{"compound": "Sn₂CdI₆", "space_group": "C2/m, monoclinic", "system": "2D sheet, 1 layer", "method": "r²SCAN+D3(BJ)-ATM", "CBM depth below vacuum [eV]": 3.7}
{"compound": "GaYSr", "space_group": "Pnma, orthorhombic", "method": "r2SCAN", "Bader partial charge averaged over Sr sites [e]": 1.22, "Bader partial charge averaged over Y sites [e]": 1.36, "Bader partial charge averaged over Ga sites [e]": -2.58}